Task: estimate the r2SCAN+rVV10 result for molybdenum tin sulfide (Mo$_{2}$SnS$_{6}$) in P-3m1.
Answer: volume of the conventional unit cell 175.8 Å³ and number of atoms in the cell 9

Q: What does PBE+U give for AgO$_{6}$Si$_{2}$V in C2/c?
A: The volume of the conventional unit cell is 463.6 Å³ and the number of formula units Z is 4.

Q: What does r²SCAN give for KBaHf6N9 in P312?
A: The volume of the conventional unit cell (Z = 1) is 249.1 Å³ and the volume per atom is 14.65 Å³.

Task: estimate the HSE06 result for Ta2O5 in Fm-3m.
Answer: volume of the conventional unit cell 1794 Å³ and number of formula units Z 16

Q: What does r²SCAN give for ZrAg2 in I4/mmm?
A: The volume of the conventional unit cell (Z = 2) is 113.1 Å³ and the volume per atom is 18.85 Å³.

Task: estimate the PET-OMat-S (machine-learned potential) result for hexagonal BaTiO3 in P63/mmc.
Answer: volume of the conventional unit cell (Z = 6) 408.2 Å³

Q: What does r2SCAN+rVV10 give for NbC$_{2}$H$_{6}$SeCl$_{5}$ in Cmc2$_{1}$?
A: The volume of the conventional unit cell is 1016 Å³ and the number of atoms in the cell is 60.

Task: estimate the r2SCAN+rVV10 result for P2Te in C2/m.
Answer: volume of the conventional unit cell (12 atoms) 286.8 Å³

Task: estimate the r2SCAN+U result for Sr2ScMoO6 in P-1.
Answer: volume of the conventional unit cell (10 atoms) 129.2 Å³

Task: estimate the r²SCAN result for cesium actinium oxide (CsAcO$_{2}$) in P6$_{3}$/mmc.
Answer: volume of the conventional unit cell 182.6 Å³ and number of atoms in the cell 8

Task: estimate the r²SCAN result for CdO$_{6}$TeTi in P312.
Answer: volume of the conventional unit cell 110.9 Å³ and number of atoms in the cell 9

Q: What does r²SCAN give for uranium hafnium niobium carbide (UHfNb$_{2}$C$_{4}$) in R3m?
A: The volume of the conventional unit cell (hexagonal axes) is 298.6 Å³ and the number of atoms in the cell is 24.

Q: What does r2SCAN+rVV10 give for potassium cadmium arsenide (KCdAs) in P-6m2?
A: The volume of the conventional unit cell is 89.04 Å³ and the number of atoms in the cell is 3.

Task: estimate the PBEsol result for TaRh$_{2}$ intermetallic in P6$_{3}$/mmc.
Answer: volume of the conventional unit cell 89.40 Å³, number of formula units Z 2 and volume per atom 14.90 Å³

Task: estimate the r²SCAN result for FeRh$_{4}$Ga$_{5}$ intermetallic in P4/mmm.
Answer: volume of the conventional unit cell 133.9 Å³ and number of formula units Z 1

Q: What does PBEsol give for ScHf$_{5}$ intermetallic in P-62m?
A: The volume of the conventional unit cell (6 atoms) is 130.3 Å³.

Q: What does HSE06 give for barium calcium telluride (BaCaTe$_{4}$) in P4/nbm?
A: The volume of the conventional unit cell is 420.2 Å³, the number of formula units Z is 2 and the volume per atom is 35.02 Å³.

Task: estimate the r²SCAN result for HgLi$_{2}$S$_{3}$SiTe in Cm.
Answer: volume of the conventional unit cell 366.2 Å³ and number of formula units Z 2

Task: estimate the r²SCAN result for Mn$_{6}$FeIr$_{4}$Ga intermetallic in I-4m2.
Answer: volume of the conventional unit cell 330.2 Å³ and number of formula units Z 2

Task: estimate the PBEsol result for Ba₅Te₃SSe in Cm.
Answer: volume of the conventional unit cell 765.5 Å³ and number of atoms in the cell 20

Task: estimate the MACE-MPA-0 (machine-learned potential) result for titanium vanadium oxide (Ti$_{3}$VO$_{6}$) in R3.
Answer: volume of the conventional unit cell (hexagonal axes, 30 atoms) 320.8 Å³

Task: estimate the HSE06 result for Cu$_{2}$MgS$_{2}$Se$_{2}$Si in Pmn2$_{1}$.
Answer: volume of the conventional unit cell 328.8 Å³ and number of atoms in the cell 16

Task: estimate the r²SCAN result for Ba₂CeO₆Pb in P2₁/c.
Answer: volume of the conventional unit cell 329.0 Å³ and number of atoms in the cell 20

Q: What does r²SCAN give for indium zirconium fluoride (In$_{2}$ZrF$_{6}$) in C2/m?
A: The volume of the conventional unit cell (18 atoms) is 348.4 Å³.

Q: What does r²SCAN give for antifluorite disodium selenide in Fm-3m?
A: The volume of the conventional unit cell is 310.3 Å³ and the number of formula units Z is 4.

Task: estimate the r²SCAN result for strontium niobium oxide (Sr$_{4}$Nb$_{5}$O$_{15}$) in C2/m.
Answer: volume of the conventional unit cell (Z = 2) 642.7 Å³ and volume per atom 13.39 Å³

Task: estimate the r2SCAN+U+rVV10 result for lead cadmium manganese bromide (PbCdMn$_{2}$Br$_{8}$) in P2/m.
Answer: volume of the conventional unit cell 349.9 Å³ and number of atoms in the cell 12

Q: What does MS2 give for scandium indium aluminum oxide (Sc$_{2}$InAlO$_{6}$) in R3?
A: The volume of the conventional unit cell (hexagonal axes) is 332.6 Å³, the number of formula units Z is 3 and the volume per atom is 11.09 Å³.

Task: estimate the PBEsol result for Li4OI2 in I4/mmm.
Answer: volume of the conventional unit cell 250.1 Å³ and number of formula units Z 2

Task: estimate the HSE06 result for anhydrous magnesium sulfate (MgSO$_{4}$) in I-4.
Answer: volume of the conventional unit cell (12 atoms) 212.6 Å³ and volume per atom 17.72 Å³

Task: estimate the r²SCAN result for Ti$_{2}$VCo intermetallic in F-43m.
Answer: volume of the conventional unit cell 228.0 Å³, number of atoms in the cell 16 and volume per atom 14.25 Å³

Task: estimate the N12 result for cubic perovskite AlBiO3 in Pm-3m.
Answer: volume of the conventional unit cell 51.99 Å³, number of formula units Z 1 and volume per atom 10.40 Å³